First-principles data

compound	symmetry	system	experiment	theory	result
Ba3CoO9Ta2	P-3m1, trigonal	-	-	r2SCAN+U	vibrational entropy (50 K) 28 J/(mol K); vibrational entropy (100 K) 102 J/(mol K); vibrational entropy (200 K) 246 J/(mol K); vibrational entropy (298 K) 358 J/(mol K); vibrational entropy (600 K) 591 J/(mol K); vibrational entropy (1000 K) 776 J/(mol K)
Al6Fe6Y	Immm, orthorhombic	-	-	r2SCAN	energy above hull 0.0 meV/atom; cohesive energy 4.46 eV/atom; states at Fermi level 0.45 per eV per atom; unenhanced Sommerfeld coefficient 13.8 mJ/(mol K²); density 5.27 g/cm³
F5GaMg	P2_12_12_1, orthorhombic	-	-	r2SCAN	vibrational entropy (50 K) 7.0 J/(mol K); vibrational entropy (100 K) 32.2 J/(mol K); vibrational entropy (200 K) 93.1 J/(mol K); vibrational entropy (298 K) 144.2 J/(mol K); vibrational entropy (600 K) 252.7 J/(mol K); vibrational entropy (1000 K) 338.8 J/(mol K)
BNi4Sc	P6/mmm, hexagonal	-	-	r2SCAN	energy above hull 18 meV/atom; cohesive energy 5.25 eV/atom; states at Fermi level 0.42 per eV per atom; unenhanced Sommerfeld coefficient 5.88 mJ/(mol K²); density 7.03 g/cm³
rhombohedral EuFO	-	-	-	r2SCAN	isochoric heat capacity (50 K) 10.5 J/(mol K); isochoric heat capacity (100 K) 30.3 J/(mol K); isochoric heat capacity (200 K) 54.6 J/(mol K); isochoric heat capacity (298 K) 64.2 J/(mol K); isochoric heat capacity (600 K) 71.7 J/(mol K); isochoric heat capacity (1000 K) 73.8 J/(mol K)
MgS2Y4	Cmcm, orthorhombic	-	-	r2SCAN+rVV10	energy above hull 22 meV/atom; cohesive energy 4.95 eV/atom; states at Fermi level 0.62 per eV per atom; unenhanced Sommerfeld coefficient 10.15 mJ/(mol K²); density 4.16 g/cm³
FeGe5Mn2	P-4n2, tetragonal	-	-	r2SCAN	vibrational entropy (50 K) 20.8 J/(mol K); vibrational entropy (100 K) 77.6 J/(mol K); vibrational entropy (200 K) 180.0 J/(mol K); vibrational entropy (298 K) 252.0 J/(mol K); vibrational entropy (600 K) 386.4 J/(mol K); vibrational entropy (1000 K) 487.2 J/(mol K)
HfNiRhZn	I-4m2, tetragonal	-	-	r2SCAN	energy above hull 46 meV/atom; cohesive energy 5.10 eV/atom; states at Fermi level 0.31 per eV per atom; unenhanced Sommerfeld coefficient 2.92 mJ/(mol K²); density 11.68 g/cm³; formation energy with spin-orbit coupling -0.626 eV/atom
ZrNbGe	I4/mmm	-	-	PBEsol+DMFT	electronic heat capacity coefficient γ 3.705 mJ/(mol K²)
Ti3Pd3GeSi2	P-62m	-	-	r2SCAN	energy above hull 43 meV/atom; cohesive energy 5.18 eV/atom; states at Fermi level 0.53 per eV per atom; unenhanced Sommerfeld coefficient 11.25 mJ/(mol K²); density 7.24 g/cm³
FeIrNi	Imm2, orthorhombic	-	-	r2SCAN	energy above hull 118 meV/atom; cohesive energy 5.51 eV/atom; states at Fermi level 0.93 per eV per atom; unenhanced Sommerfeld coefficient 6.60 mJ/(mol K²); density 13.72 g/cm³; formation energy with spin-orbit coupling -0.041 eV/atom
Y8Si3Te3Se	R-3m	-	-	r2SCAN+rVV10	energy above hull 72 meV/atom; cohesive energy 5.26 eV/atom; states at Fermi level 0.37 per eV per atom; unenhanced Sommerfeld coefficient 13.1 mJ/(mol K²); density 4.99 g/cm³; formation energy with spin-orbit coupling -1.299 eV/atom
H10Ti4V	I4/m, tetragonal	-	-	r2SCAN	energy above hull 10 meV/atom; cohesive energy 3.60 eV/atom; states at Fermi level 0.42 per eV per atom; unenhanced Sommerfeld coefficient 14.8 mJ/(mol K²); density 3.99 g/cm³
Ga7Ti	Fm-3m, cubic	-	-	PBEsol+DMFT	electronic heat capacity coefficient γ 10.352 mJ/(mol K²)
(001) Co8In surface	I4/mmm, tetragonal	film thickness 7.1 Å	-	PBEsol+DMFT	electronic heat capacity coefficient γ 279.81 mJ/(mol K²)
Al5NiPtSr	Imm2, orthorhombic	-	-	r2SCAN	energy above hull 26 meV/atom; cohesive energy 4.45 eV/atom; states at Fermi level 0.29 per eV per atom; unenhanced Sommerfeld coefficient 5.52 mJ/(mol K²); density 5.43 g/cm³; formation energy with spin-orbit coupling -0.686 eV/atom
Au4CuGa2	R-3m, rhombohedral	-	-	r2SCAN	energy above hull 44 meV/atom; cohesive energy 3.43 eV/atom; states at Fermi level 0.30 per eV per atom; unenhanced Sommerfeld coefficient 4.97 mJ/(mol K²); density 13.96 g/cm³; formation energy with spin-orbit coupling -0.111 eV/atom
Ba6Te3SeS2	C2/m	-	-	r2SCAN+rVV10	isochoric heat capacity (50 K) 163 J/(mol K); isochoric heat capacity (100 K) 250 J/(mol K); isochoric heat capacity (200 K) 286 J/(mol K); isochoric heat capacity (298 K) 293 J/(mol K); isochoric heat capacity (600 K) 298 J/(mol K); isochoric heat capacity (1000 K) 299 J/(mol K)
Mn3RuTi4	Pmmm, orthorhombic	-	-	r2SCAN	energy above hull 1 meV/atom; cohesive energy 4.65 eV/atom; states at Fermi level 0.65 per eV per atom; unenhanced Sommerfeld coefficient 12.24 mJ/(mol K²); density 6.79 g/cm³
Fe2Si2U	I4/mmm, tetragonal	-	Sommerfeld coefficient 17.5 mJ/(mol K²) (ThCr2Si2 type)	r2SCAN	energy above hull 0.0 meV/atom; cohesive energy 5.25 eV/atom; states at Fermi level 0.48 per eV per atom; unenhanced Sommerfeld coefficient 5.60 mJ/(mol K²); density 8.63 g/cm³; formation energy with spin-orbit coupling -0.430 eV/atom
ordered Ba0.5Ca0.5Mg	P4/mmm, tetragonal	-	-	r2SCAN	energy above hull 41 meV/atom; cohesive energy 1.94 eV/atom; states at Fermi level 0.77 per eV per atom; unenhanced Sommerfeld coefficient 3.62 mJ/(mol K²); density 2.58 g/cm³
IrCo3	C2/m	-	-	PBEsol+DMFT	electronic heat capacity coefficient γ 41.16 mJ/(mol K²)
B2BaO6Zn2	P-1, triclinic	-	-	r2SCAN	isochoric heat capacity (50 K) 50 J/(mol K); isochoric heat capacity (100 K) 97 J/(mol K); isochoric heat capacity (200 K) 152 J/(mol K); isochoric heat capacity (298 K) 186 J/(mol K); isochoric heat capacity (600 K) 238 J/(mol K); isochoric heat capacity (1000 K) 258 J/(mol K)
Co4Pt3	I4/mmm	-	-	r2SCAN	energy above hull 71 meV/atom; cohesive energy 5.20 eV/atom; states at Fermi level 0.76 per eV per atom; unenhanced Sommerfeld coefficient 12.60 mJ/(mol K²); density 15.13 g/cm³; formation energy with spin-orbit coupling -0.053 eV/atom
AsLa2Ni8	Amm2, orthorhombic	-	-	r2SCAN	energy above hull 83 meV/atom; cohesive energy 4.74 eV/atom; states at Fermi level 0.68 per eV per atom; unenhanced Sommerfeld coefficient 17.5 mJ/(mol K²); density 8.33 g/cm³
Hf2ZrNiPd3As4	Pm	-	-	r2SCAN	energy above hull 22 meV/atom; cohesive energy 5.11 eV/atom; states at Fermi level 0.10 per eV per atom; unenhanced Sommerfeld coefficient 2.5 mJ/(mol K²); density 9.73 g/cm³; formation energy with spin-orbit coupling -0.844 eV/atom
Al5Cu2	C2/c, monoclinic	-	-	r2SCAN	energy above hull 118 meV/atom; cohesive energy 3.74 eV/atom; states at Fermi level 0.24 per eV per atom; unenhanced Sommerfeld coefficient 3.92 mJ/(mol K²); density 4.09 g/cm³
Hf4O4TiZr3	Cm, monoclinic	-	-	PBEsol+DMFT	electronic heat capacity coefficient γ 8.12 mJ/(mol K²)
orthorhombic GeNi	-	-	-	PBEsol+DMFT	electronic heat capacity coefficient γ 1.436 mJ/(mol K²)
Co2CuGe2	Pmma, orthorhombic	-	-	r2SCAN	energy above hull 25 meV/atom; cohesive energy 4.28 eV/atom; states at Fermi level 0.41 per eV per atom; unenhanced Sommerfeld coefficient 4.80 mJ/(mol K²); density 8.62 g/cm³
InSb2Te4	R-3m	-	-	r2SCAN+rVV10	energy above hull 37 meV/atom; cohesive energy 2.80 eV/atom; states at Fermi level 0.45 per eV per atom; unenhanced Sommerfeld coefficient 7.35 mJ/(mol K²); density 6.49 g/cm³; formation energy with spin-orbit coupling -0.184 eV/atom
MnRu6Si5	Cmmm, orthorhombic	-	-	r2SCAN	energy above hull 5 meV/atom; cohesive energy 5.99 eV/atom; states at Fermi level 0.24 per eV per atom; unenhanced Sommerfeld coefficient 6.8 mJ/(mol K²); density 8.89 g/cm³